Calculated properties

hexagonal HgCoS2 (No. 194) by PBEsol+DMFT => electronic heat capacity coefficient γ 7.208 mJ/(mol K²)
CuInTeS (Cc) by r2SCAN+rVV10 => isochoric heat capacity (50 K) 38.4 J/(mol K), isochoric heat capacity (100 K) 67.2 J/(mol K), isochoric heat capacity (200 K) 88.4 J/(mol K), isochoric heat capacity (298 K) 94.0 J/(mol K), isochoric heat capacity (600 K) 98.4 J/(mol K), isochoric heat capacity (1000 K) 99.2 J/(mol K)
cubic V6AlSn (No. 200) by PBEsol+DMFT => electronic heat capacity coefficient γ 58.960 mJ/(mol K²)
trigonal Co2Al2Ge (No. 164) by PBEsol+DMFT => electronic heat capacity coefficient γ 9.010 mJ/(mol K²)
Au5Sn-based alloy with site fractions of 2/20 Fe on the Au sublattice and 2/4 Pb on the Sn sublattice by DFT-r2SCAN (remark: it fails the test of stability) => volume change on forming from the elements -0.45 %, heat of formation 0.0423 eV/atom, energy above competing phases 0.0899 eV/atom
chalcopyrite BeGeP2 by DFT-r2SCAN => isochoric heat capacity (50 K) 10.0 J/(mol K), isochoric heat capacity (100 K) 30.4 J/(mol K), isochoric heat capacity (200 K) 62.4 J/(mol K), isochoric heat capacity (298 K) 78.4 J/(mol K), isochoric heat capacity (600 K) 93.6 J/(mol K), isochoric heat capacity (1000 K) 97.2 J/(mol K)
orthorhombic W2Co5Ir5 (No. 51), superlattice with 2/2 periodicity by PBEsol+DMFT => electronic heat capacity coefficient γ 47.27 mJ/(mol K²)
hexagonal GdCo3Pt2 (No. 191) by PBEsol+DMFT => electronic heat capacity coefficient γ 102.18 mJ/(mol K²)
orthorhombic ScWO4 (No. 65) by r2SCAN+U => vibrational entropy (50 K) 5.4 J/(mol K), vibrational entropy (100 K) 23.4 J/(mol K), vibrational entropy (200 K) 67.8 J/(mol K), vibrational entropy (298 K) 107.4 J/(mol K), vibrational entropy (600 K) 196.2 J/(mol K), vibrational entropy (1000 K) 268.8 J/(mol K)
BaLaRu2O6 (P4/mmm), on the lattice of BaLaFe2O6 by PBEsol+DMFT => electronic heat capacity coefficient γ 37.83 mJ/(mol K²)
rhombohedral Ca3Pt2 (No. 148) by DFT-r2SCAN => energy above hull 0.0 meV/atom, cohesive energy 4.43 eV/atom, states at Fermi level 0.38 per eV per atom, unenhanced Sommerfeld coefficient 4.45 mJ/(mol K²), density 6.78 g/cm³, formation energy with spin-orbit coupling -0.861 eV/atom
Ta2MoB2 (P4/mbm) by DFT-r2SCAN => energy above hull 0.0 meV/atom, cohesive energy 7.55 eV/atom, states at Fermi level 0.21 per eV per atom, unenhanced Sommerfeld coefficient 2.50 mJ/(mol K²), density 13.14 g/cm³, formation energy with spin-orbit coupling -0.771 eV/atom